Calculated properties

BaBeSiO4 (Cm, no. 8) was studied in r²SCAN, where its total magnetic moment equals 0.00 μB per formula unit.

MnFe5PtCo (Amm2, no. 38) was studied in GGA-PBEsol (remark: another spin order may be lower), where its total magnetic moment equals 17.92 μB per formula unit.